We ran VASP (PBEsol with hybrid band edges) on a crystal of Cu2O grown at anion share 1 and a temperature of 1100 °C, with nitrogen doping of 10^16 per cm³ and found that its acceptor level is 0.512 eV, its log10 of the solubility per cm³ is 15.93 and its supersaturation is 0.0180 eV. We ran VASP (PBEsol with hybrid band edges) on GaAs–GaP alloy (10% GaP) doped with Zn to 10^20.25 cm⁻³, grown at 1000 °C, anion share 0.7 and a hydrogen partial pressure of 10^−1 bar, with a post-growth anneal at 475 °C and found that its acceptor level is 0.0246 eV. When a crystal of CuAlO2 grown at anion share 1, copper share 0 and a temperature of 700 °C, with magnesium doping of 10^19.3 per cm³ is calculated with VASP (PBEsol), the acceptor level is 0.541 eV and the log10 of the compensating charge per cm³ is 14.08. We ran HSE (33% exact exchange) with PBEsol spin-orbit shift on a crystal of CdTe grown at anion share 0.27 and a temperature of 1000 °C, with arsenic doping of 10^16.8 per cm³ and found that its acceptor level is 0.0821 eV. When GaAs doped to 10^20.2 cm⁻³ with zinc, grown at 1000 °C in 10^−2 bar of hydrogen with the anion chemical potential a fraction 0.55 of the way from the anion-poor to the anion-rich limit, and subsequently annealed at 500 °C is calculated with HSE (33% exact exchange) with charged-cell correction, the acceptor level is 0.0236 eV. We ran VASP (PBEsol with hybrid band edges) on a crystal of SnO2 grown under hydrogen at 10^0 bar, anion share 0.9 and a temperature of 700 °C, with gallium doping of 10^18 per cm³ (remark: hydrogen from H2 or its compound with the anion, whichever gives it the lower chemical potential) and found that its acceptor level is 0.708 eV. We ran VASP (PBEsol) on a crystal of CuGaO2 grown at anion share 0.8, copper share 1 and a temperature of 1100 °C, with magnesium doping of 10^17.5 per cm³ and found that its acceptor level is 0.452 eV. When a crystal of CuInSe2 grown at anion share 1, copper share 0.75 and a temperature of 650 °C, with lithium doping of 10^18 per cm³ is calculated with HSE with 33% exact exchange, the acceptor level is 0.0386 eV and the supersaturation is -0.698 eV. We ran HSE (33% exact exchange) with PBEsol spin-orbit shift on GaSb doped to 10^20.1 cm⁻³ with zinc, grown at 700 °C in 10^−1 bar of hydrogen with the anion chemical potential a fraction 0.8 of the way from the anion-poor to the anion-rich limit, and subsequently annealed at 400 °C and found that its acceptor level is 0.0106 eV. We ran VASP (PBEsol) on beryllium-doped 4H-SiC with a doping concentration of 10^19.5 cm⁻³, grown at 1925 °C, an anion share of 1 and a hydrogen pressure of 10^0 bar (remark: hydrogen from H2 or its compound with the anion, whichever gives it the lower chemical potential) and found that its acceptor level is 0.293 eV. When a crystal of ZnTe grown at anion share 0.2 and a temperature of 1000 °C, with arsenic doping of 10^20.1 per cm³ is calculated with HSE (33% exact exchange) with PBEsol spin-orbit shift, the acceptor level is 0.0481 eV. We ran VASP (PBEsol) on AlN:Mg (4% GaN, [Mg] = 10^16 cm⁻³, growth temperature 1250 °C, anion share 1) and found that its acceptor level is 0.251 eV. We ran HSE (33% exact exchange) with PBEsol spin-orbit shift on CuI with 10% CuBr, doped with 10^15 cm⁻³ S, grown at 180 °C with anion share 0.72 and found that its acceptor level is 0.347 eV. When a crystal of CuGaSe2 with lithium doping of 10^18.5 per cm³, thermally annealed at 350 °C following 370 °C growth at anion share 1 and copper share 0.76 under hydrogen at 10^−2 bar is calculated with our DFT code (r2SCAN), the acceptor level is 0.0408 eV, the log10 of the compensating charge per cm³ is 17.48 and the supersaturation is -0.395 eV. When Si, doped with 10^16.2 cm⁻³ Ga, grown at 450 °C is calculated with HSE (25% exact exchange in Si, 33% in Ge), the acceptor level is 0.0513 eV. When a crystal of InP grown at anion share 0.7 and a temperature of 950 °C, with magnesium doping of 10^17.8 per cm³ is calculated with HSE (33% exact exchange) defect calculations, the acceptor level is 0.0331 eV. We ran HSE (33% exact exchange) on AlN:Mg (6% GaN, [Mg] = 10^16.2 cm⁻³, growth temperature 1200 °C, anion share 1) and found that its acceptor level is 0.882 eV. We ran HSE (33% exact exchange) with PBEsol spin-orbit shift on a crystal of ZnTe grown under hydrogen at 10^0 bar, anion share 0.2 and a temperature of 1000 °C, with arsenic doping of 10^19.3 per cm³ and found that its acceptor level is 0.0481 eV. When a crystal of WSe2 grown at anion share 0.3 and a temperature of 650 °C, with titanium doping of 10^18.5 per cm³ is calculated with VASP (PBEsol), the acceptor level is 0.195 eV, the log10 of the solubility per cm³ is 18.79 and the supersaturation is -0.0850 eV. We ran VASP (PBEsol) on Zn/Sn co-doped 4H-SiC (N_Zn = 10^19.5 cm⁻³, N_Sn = 10^19.5 cm⁻³, T_growth = 2175 °C, anion share = 1) and found that its acceptor level is 0.367 eV and its supersaturation is 1.23 eV.